According to DFT (r2SCAN), MoTa5 (P2/m) has a colour parameter L* of 76, a color coordinate a* of 1, a colour coordinate b* of -1 and a colour coordinate C* (CIELAB) of 1.
According to DFT (r2SCAN), Sr2Pt4Ga3Bi (P-4m2) has a colour parameter L* of 84, a color coordinate a* of 0.00, a colour coordinate b* of 12 and a colour coordinate C* (CIELAB) of 12.
According to DFT (r2SCAN), Bi3Au4Pd2 (C2/m) has a colour parameter L* of 81, a color coordinate a* of -1, a colour coordinate b* of -2 and a colour coordinate C* (CIELAB) of 2.
According to DFT (r2SCAN), Pt2FeHf (I4/mmm) has a colour parameter L* of 78, a color coordinate a* of 2, a colour coordinate b* of 0.00 and a colour coordinate C* (CIELAB) of 2.
At the DFT (r2SCAN) level, InZn2Mg2 (Cmmm) shows a colour parameter L* of 92, a color coordinate a* of -1, a colour coordinate b* of -2 and a colour coordinate C* (CIELAB) of 2.
According to r2SCAN+rVV10, La4As3 (I-43d) has a colour parameter L* of 60.
According to DFT (r2SCAN), AuSrSi2 (P21/m) has a colour parameter L* of 74, a color coordinate a* of 3, a colour coordinate b* of 1 and a colour coordinate C* (CIELAB) of 4.
At the DFT (r2SCAN) level, SnAg6Sb (Pmm2) shows a colour parameter L* of 84, a color coordinate a* of 0.00, a colour coordinate b* of 1 and a colour coordinate C* (CIELAB) of 1.
At the DFT (r2SCAN) level, In2Au2La (P4/nmm) shows a colour parameter L* of 77, a color coordinate a* of 6, a colour coordinate b* of 10 and a colour coordinate C* (CIELAB) of 11.
At the DFT (r2SCAN) level, Al8IrSc2 (P4/mmm) shows a colour parameter L* of 80, a color coordinate a* of 1, a colour coordinate b* of -1 and a colour coordinate C* (CIELAB) of 2.
At the DFT (r2SCAN) level, PtPdTi2 (P4/mmm) shows a colour parameter L* of 78, a color coordinate a* of 4, a colour coordinate b* of 5 and a colour coordinate C* (CIELAB) of 7.
According to DFT (r2SCAN), ZnRuFe2N (P4/mmm) has a colour parameter L* of 77, a color coordinate a* of 3, a colour coordinate b* of 2 and a colour coordinate C* (CIELAB) of 3.
At the DFT (r2SCAN) level, ZnHf2 (I4/mmm) shows a colour parameter L* of 77, a color coordinate a* of 0.00, a colour coordinate b* of -3 and a colour coordinate C* (CIELAB) of 3.
At the DFT (r2SCAN) level, Ti2PSe (R3m) shows a colour parameter L* of 71, a color coordinate a* of 4, a colour coordinate b* of 8 and a colour coordinate C* (CIELAB) of 9.
At the DFT (r2SCAN) level, PtCa4 (Pm-3m) shows a colour parameter L* of 84, a color coordinate a* of 0.00, a colour coordinate b* of 16 and a colour coordinate C* (CIELAB) of 16.
At the DFT (r2SCAN) level, GaAg2Y3 (P4/mmm) shows a colour parameter L* of 78, a color coordinate a* of 0.00, a colour coordinate b* of 13 and a colour coordinate C* (CIELAB) of 13.
According to DFT (r2SCAN), Y3Mg3CuZn2 (P-62m) has a colour parameter L* of 85, a color coordinate a* of 1, a colour coordinate b* of 9 and a colour coordinate C* (CIELAB) of 9.
At the DFT (r2SCAN) level, Ta10Nb (C2/m) shows a colour parameter L* of 69, a color coordinate a* of 12 and a colour coordinate C* (CIELAB) of 13.
According to DFT (r2SCAN), Pd4Au5 (Immm) has a colour parameter L* of 81, a color coordinate a* of 1, a colour coordinate b* of 5 and a colour coordinate C* (CIELAB) of 5.
According to DFT (r2SCAN), Ni2TaIn (P4/mmm) has a colour parameter L* of 74, a color coordinate a* of -2, a colour coordinate b* of -2 and a colour coordinate C* (CIELAB) of 3.
At the DFT (r2SCAN) level, Mg6PtGa (I4/mmm) shows a colour parameter L* of 93, a color coordinate a* of -2, a colour coordinate b* of 4 and a colour coordinate C* (CIELAB) of 4.
According to DFT (r2SCAN), VAu2 (Immm) has a colour parameter L* of 75, a color coordinate a* of 2, a colour coordinate b* of 0.00 and a colour coordinate C* (CIELAB) of 2.
At the DFT (r2SCAN) level, PdTi3C (Cmcm) shows a colour parameter L* of 76, a color coordinate a* of 4, a colour coordinate b* of 8 and a colour coordinate C* (CIELAB) of 9.
At the DFT (r2SCAN) level, Bi2PdMg2 (Ibam) shows a colour parameter L* of 65, a color coordinate a* of 11, a colour coordinate b* of -14 and a colour coordinate C* (CIELAB) of 18.
At the DFT (r2SCAN) level, Zn2Au6Ag (P-62m) shows a colour parameter L* of 87, a color coordinate a* of -2, a colour coordinate b* of 12 and a colour coordinate C* (CIELAB) of 12.
At the DFT (r2SCAN) level, In5Pt2Ca (Immm) shows a colour parameter L* of 83, a color coordinate a* of 1, a colour coordinate b* of 3 and a colour coordinate C* (CIELAB) of 3.
According to DFT (r2SCAN), Pd5Ga2Al (Pbam) has a colour parameter L* of 81, a color coordinate a* of 1, a colour coordinate b* of 6 and a colour coordinate C* (CIELAB) of 6.
According to DFT (r2SCAN), CuPdHf6 (I4/mmm) has a colour parameter L* of 83, a color coordinate a* of -2, a colour coordinate b* of 8 and a colour coordinate C* (CIELAB) of 8.
At the DFT (r2SCAN) level, Au6Ag2Mg (C2/m) shows a colour parameter L* of 90, a color coordinate a* of 4, a colour coordinate b* of 16 and a colour coordinate C* (CIELAB) of 16.
At the DFT (r2SCAN) level, Sr2Au3Zn4In (P-4m2) shows a colour parameter L* of 88, a color coordinate a* of -1, a colour coordinate b* of 4 and a colour coordinate C* (CIELAB) of 5.
At the DFT (r2SCAN) level, Ta4WMo (P4/mmm) shows a colour parameter L* of 77, a color coordinate a* of 1, a colour coordinate b* of 1 and a colour coordinate C* (CIELAB) of 2.
At the DFT (r2SCAN) level, GaPt5Sc (P4/mmm) shows a colour parameter L* of 81, a color coordinate a* of 2, a colour coordinate b* of -6 and a colour coordinate C* (CIELAB) of 6.